PBEsol predicts that Cd1 Cr1 F6 (R-3) has a unit cell volume (hexagonal axes, 24 atoms) of 326.8 Å³.
SevenNet-l3i5+D3(BJ) (machine-learned potential) gives YCd2PO6 (R-3) a conventional cell volume (hexagonal axes, 30 atoms) of 344.4 Å³.
PBE predicts that In1 Pd9 (P4/mmm) has a volume of the conventional unit cell (Z = 2) of 315.2 Å³ and a volume per atom of 15.76 Å³.
rVV10 predicts that F2 Ni1 S6 (C2/m) has a cell volume of 344.1 Å³ and a number of formula units Z of 2.
PBEsol gives Al2 B1 In1 Sb4 (Pmm2) a volume of the conventional unit cell (8 atoms) of 217.6 Å³.
vdW-DF gives LaAuAg (I4mm) a volume of the conventional unit cell of 153.2 Å³ and a number of formula units Z of 2.
PBE+D4 gives Bi1 Sb1 Se3 (R3m) a conventional cell volume (hexagonal axes) of 410.2 Å³, a number of formula units Z of 3 and a volume per atom of 27.35 Å³.
r²SCAN gives Na1 O4 Ti1 Y1 (Pbcm) a unit cell volume (28 atoms) of 348.3 Å³.
HSE06 predicts that IrAl3 (P63/mmc) has a volume of the unit cell (Z = 2) of 121.7 Å³.
LDA predicts that Bi2 Cd1 Li2 Mg1 (P-4m2) has a cell volume V of 151.6 Å³, a number of formula units Z of 1 and a volume per atom of 25.26 Å³.
r2SCAN+rVV10 gives SrNiF6 (R-3m) a volume of the unit cell (hexagonal axes, 24 atoms) of 284.0 Å³ and a volume per atom of 11.83 Å³.
PBEsol predicts that Ag1 Au1 Ca2 Te6 Y2 (Amm2) has a volume of the conventional unit cell of 673.9 Å³ and a number of formula units Z of 2.
PBEsol predicts that anatase-type SnO2 (I41/amd) has a volume of the conventional unit cell (12 atoms) of 164.1 Å³ and a volume per atom of 13.68 Å³.
r²SCAN gives B2 Mg2 Rh5 Zn1 (P4/mbm) a volume of the unit cell of 253.0 Å³ and a number of atoms in the cell of 20.
PBEsol predicts that Au1 Zr1 (P4/nmm) has a cell volume of 77.34 Å³, a number of formula units Z of 2 and a volume per atom of 19.33 Å³.
PBEsol gives Ba2 Ni1 O6 Pd1 (P3m1) a cell volume (10 atoms) of 138.3 Å³.
r²SCAN gives Ba1 Ge4 La1 Pt4 (Pm) a cell volume of 202.5 Å³ and a number of formula units Z of 1.
r²SCAN gives Hf1 Mg1 Sn1 Zn1 (Pmmm) a unit cell volume of 76.84 Å³ and a number of atoms in the cell of 4.
r2SCAN+rVV10 gives Ag1 Li2 Sb1 (F-43m) a unit-cell volume (16 atoms) of 285.8 Å³.
r²SCAN gives Se2 Te1 Zn1 (I-43m) a volume of the conventional unit cell of 1493 Å³ and a number of formula units Z of 12.
r2SCAN+U predicts that TbFe3(BO3)4 (R32) has a unit cell volume (hexagonal axes) of 600.0 Å³ and a number of atoms in the cell of 60.
r2SCAN+rVV10 gives PbSiOSe2 (P212121) a unit-cell volume (Z = 4) of 489.4 Å³.
PBEsol predicts that Cd2 S3 Se2 Zn3 (Immm) has a volume of the unit cell of 366.6 Å³ and a number of formula units Z of 2.
PET-MAD-S 1.6 (machine-learned potential) gives C1 N1 Ti4 (Cmmm) a cell volume V (Z = 2) of 152.3 Å³.